First-principles data

formula & symmetry & case & experiment & functional & remark & result \\
\hline
SrLaAg2P2 & P-3m1 & - & - & PET-OMAD-S (machine-learned potential) & - & wavenumber of the lowest-lying optical phonon at the Brillouin zone centre (negative if imaginary) 88.43 1/cm \\
orthorhombic PdGe(011) on top of orthorhombic Sr2PdO3(001) & - & - & - & r²SCAN+rVV10 & this method failed a lab check: work of separation & work of separation per unit area 1.11 J/m2 \\
tetragonal In3P2As & No. 115 & Ga(In) (site 2 of 3), 1-in-24 replacement & - & DFT-HSE06 & doubtful: it includes the strain energy of another functional's geometry & substitutional energy -0.15 eV \\
rhombohedral cesium yttrium protactinium sulfide Cs4Y3PaS8 & No. 166 & - & - & r²SCAN+rVV10 & - & mean Bader effective charge QB of Cs 0.75 e; mean Bader effective charge QB of Y 2.00 e; mean Bader effective charge QB of Pa 2.16 e; mean Bader effective charge QB of S -1.39 e \\
triclinic La4CoZn intermetallic & No. 2 & - & - & DFT-r2SCAN & - & La–Co nearest-neighbor distance 2.71 Å; La–Zn nearest-neighbor distance 3.09 Å \\
orthorhombic calcium lead hafnium oxide CaPb2Hf3O9 & No. 65 & - & - & SOGGA11-X & - & computed minimum vertical band gap 6.263 eV \\
tetragonal HfRh2Au intermetallic & No. 123 & - & - & DFT-r2SCAN & - & bulk elastic modulus 219 GPa \\
tetragonal In3Zn2Sn intermetallic & No. 123 & in the Mg3Zn2Sn lattice & - & DFT-PBEsol & - & electronic DOS in a window of about ±0.2 eV centered on the Fermi energy 0.401 states/eV per atom \\
orthorhombic lanthanum copper arsenide La4Cu5As8 & No. 38 & - & - & DFT-r2SCAN & - & band center ε_4s − EF of occupied As states -10.99 eV; As 4p electron count per atom (filled states) 3.7; band center ε_4p − EF of occupied As states -3.19 eV \\
hexagonal close-packed titanium & - & biaxial ε∥ = -2.4%, (10-10) plane & - & GFN1-xTB (tight binding) & - & strain-induced change in total energy 15.06 meV/atom; mean in-plane stress (negative in compression) -6.118 GPa \\
orthorhombic NaAg(NO2)2 (silver sodium nitrite) & No. 43 & - & density 3.26 g/cm³ (II, 298 K) & DFT-r2SCAN & - & G-modulus 10.3 GPa; Young modulus 27.3 GPa; Poisson's ratio σ 0.33; ρ 3.37 g/cm3; bulk modulus 21.3 GPa; elastic anisotropy index Aᵁ 3.6 \\
AlMoF6 & Fm-3m & - & - & r²SCAN+U & has imaginary modes & largest imaginary phonon frequency -67 1/cm; high-frequency edge of the phonon DOS 750 1/cm; maximum longitudinal phonon frequency at the Gamma point 744 1/cm \\
orthorhombic lithium niobium oxide LiNb2O5 & No. 63 & - & - & the RPA on the volume (on r²SCAN's orbitals) & - & volume in the random-phase approximation 12.49 A^3/atom \\
TiNi15Si24 & P3m1 & dilute Ti solute & - & DFT-r2SCAN & with the Ti on Si & dopant solution energy -0.46 eV; dopant solution energy at the solubility limit 1.26 eV; solute misfit volume ΔV 3.9 Å³; vacancy–solute binding energy Eb 0.04 eV \\
monoclinic cesium zinc chromium telluride CsZnCrTe3 & No. 11 & - & - & r²SCAN+rVV10 & - & abs(m_spin) on Cr (SOC) 3.23 μB; net spin magnetisation including spin-orbit coupling 3.01 μB per formula unit \\
cubic NaBrO3 (sodium bromate) & No. 198 & - & refractive index 1.617 (cubic, single crystal, at 579 nm) & DFT-HSE06 & - & optical permittivity ε_opt 2.57; optical refractive index 1.60; n_max − n_min 0.000; below-bandgap Fresnel reflectance 0.054; electronic polarizability volume 6.10 Å³ per formula unit \\